formula & space group & functional & remark & result \\
\hline
Rb8Li8Mg7NiO16 & Cm & r²SCAN & the magnetic order is undecided & net moment per formula unit 2.0 μB \\
Sc3InO6 & Ibca & HSE06 & - & total magnetic moment per formula unit 0.00 μB \\
Fe7Co2 & P-3m1 & r²SCAN & - & net moment 22.47 μB/formula unit \\
V2O3 & Pnma & TPSS & another spin order may be lower & total magnetic moment per formula unit 3.26 μB \\
V2Ir2Pd & P4/mbm & r²SCAN & - & total spin moment 0.00 μB/formula unit \\
ZnMnTi2O6 & R3 & HSE06 & - & net moment per formula unit 0.00 μB \\
KNaAl2Te4 & I-4 & r2SCAN+rVV10 & - & total magnetic moment per formula unit 0.00 μB \\
HfV4O6 & P-31m & r2SCAN+U & - & magnetic moment per formula unit 0.00 μB \\